- SnBa₃O₅(210) (space group P4/mmm, #123): r²SCAN+rVV10 surface formation energy 1.07 J/m2
- ZrPt3 (space group P63/mmc), (10-12) surface: r²SCAN+rVV10 electron work function 4.64 eV
- YSrKCl₆ (space group P-31c, #163): r²SCAN+rVV10 first-neighbor distance r(Y–Cl) 2.64 Å, first-neighbor distance r(Sr–Cl) 2.88 Å, first-neighbor distance r(K–Cl) 3.11 Å
- SnH₆C₂OSF₂ (space group P-1, #2): r²SCAN+rVV10 bandgap pressure coefficient αP -43.2 meV/GPa, calculated band gap volume deformation potential 0.55 eV, calculated direct-gap volume deformation potential aV 1.03 eV, K 12.6 GPa
- UNH (space group R-3m, #166): DFT-r2SCAN zz component of the N electric-field-gradient tensor in its principal axis system 0.81 ×10²¹ V/m², electric field gradient asymmetry η at the nitrogen nucleus 0.00, modulus of the nitrogen nuclear quadrupole coupling e²Qq/h 0.399 MHz, highest ν_NQR(N) 0.299 MHz, zz component of the H electric-field-gradient tensor in its principal axis system 0.11 ×10²¹ V/m², electric field gradient asymmetry η at the hydrogen nucleus 0.00
- Sn₂Co₃Zr₂ (space group R3m, #160): DFT-r2SCAN average Bader charge of Zr 1.47 e, average Bader charge of Co -0.77 e, average Bader charge of Sn -0.31 e
- PbSnO₃/SrSnO₃ heterojunction on a (001) Ba₀.₅Pb₀.₅Hf₀.₇₅Ti₀.₂₅O₃ substrate: a dielectric-dependent hybrid+SOC valence-band edge of PbSnO₃ above that of SrSnO₃ 1.06 eV, calculated bandgap of PbSnO₃ 3.05 eV, calculated bandgap of SrSnO₃ 4.06 eV
- Al₆VHf (space group P4/mmm, #123): DFT-r2SCAN density of states at the Fermi energy including spin-orbit interaction 0.26 per eV per atom, cohesive energy with SOC 4.39 eV/atom